Calculated properties

## rhombohedral AsGaSZn (space group R3m)
r2SCANh results
magnetic moment: 0.00 μB per formula unit

## tetragonal La2ScSi2 (lanthanum scandium silicide) (space group P4/mbm)
DFT-r2SCAN results
magnetic moment: 0.00 μB per formula unit

## tetragonal Ba3Ru2O7 (barium ruthenium oxide) (space group I4/mmm)
DFT-PBEsol results
remark: doubtful
magnetic moment: 3.57 μB per formula unit

## orthorhombic Mn-Fe-Co-Ni compound MnFeCo2Ni8 (space group Fmm2)
DFT-r2SCAN results
remark: another spin order may be lower
magnetic moment: 15.75 μB per formula unit

## monoclinic Li5Ni5Sn2O12 (lithium nickel tin oxide) (space group C2)
r2SCAN+U results
magnetic moment: 0.00 μB per formula unit

## orthorhombic Li2MgSnS4 (lithium magnesium tin sulfide) (space group Pmn21)
DFT-r2SCAN results
magnetic moment: 0.00 μB per formula unit

## MoSi2CN3 (space group Pnma)
DFT-r2SCAN results
magnetic moment: 0.00 μB per formula unit

## Ac3CoMn2O9 (space group P-3m1)
r2SCAN+U results
magnetic moment: 10.00 μB per formula unit

## GdIn4Te5 (space group I4/m)
r2SCAN+rVV10 results
remark: the magnetic order is undecided
magnetic moment: 0.00 μB per formula unit

## tetragonal CsGdTe4 (cesium gadolinium telluride) (space group P4/nbm)
DFT-PBEsol results
remark: other calculations of this phase find no net moment
magnetic moment: 6.94 μB per formula unit

## hexagonal Sc-Bi compound ScBi (space group P63/mmc)
r2SCAN+rVV10 results
magnetic moment: 0.00 μB per formula unit

## orthorhombic CuGeO3
r2SCAN+rVV10 results
magnetic moment: 0.00 μB per formula unit

## La2SnTe (space group I41/amd)
DFT-r2SCAN results
magnetic moment: 0.00 μB per formula unit

## monoclinic Ag2FeInO4 (silver iron indium oxide) (space group C2/m)
DFT-HSE06 results
magnetic moment: 0.00 μB per formula unit

## tetragonal AsLi2RbS4 (space group I-42m)
DFT-r2SCAN results
magnetic moment: 0.00 μB per formula unit

## rhombohedral RbInO2 (rubidium indium oxide) (space group R-3m)
DFT-HSE06 results
magnetic moment: 0.00 μB per formula unit

## tetragonal Mn-Fe-Ni compound MnFe2Ni2 (space group P4/mmm)
DFT-r2SCAN results
remark: another spin order may be lower
magnetic moment: 10.82 μB per formula unit

## orthorhombic CuSi2 (copper silicide) (space group Pmma)
DFT-r2SCAN results
magnetic moment: 0.00 μB per formula unit

## A15 Cr3Ga
r2SCAN+rVV10 results
remark: in its own antiferromagnetic order
magnetic moment: 0.00 μB per formula unit

## trigonal B3LiN (space group P-3m1)
r2SCANh results
magnetic moment: 0.00 μB per formula unit

## tetragonal V-Zn-Ga compound V5ZnGa4 (space group P4/mmm)
DFT-r2SCAN results
magnetic moment: 0.00 μB per formula unit

## orthorhombic Ag-Hg compound AgHg3 (space group Cmcm)
DFT-r2SCAN results
magnetic moment: 0.00 μB per formula unit

## tetragonal Ti-Zr-Ga compound TiZr2Ga2 (space group P4/mbm)
WC results
remark: other calculations of this phase find no net moment
magnetic moment: 1.45 μB per formula unit

## rhombohedral HfVF6 (hafnium vanadium fluoride) (space group R-3)
DFT-r2SCAN results
magnetic moment: 0.00 μB per formula unit